Calculated properties

trigonal Pt3SSe5 in P31m, #157, +0.5% uniaxial strain along [11-20] by r2SCAN+D3(BJ) → ΔE vs. the undeformed cell 0.220 meV per atom, uniaxial normal stress (compression negative) 0.669 GPa
beta′-AgCd, +2.25% biaxial strain in the (001) plane, other dimensions held by PET-OMat-S (machine-learned potential) → ΔE vs. the undeformed cell 8.332 meV per atom, average in-plane stress (σxx + σyy)/2 (tensile > 0) 2.870 GPa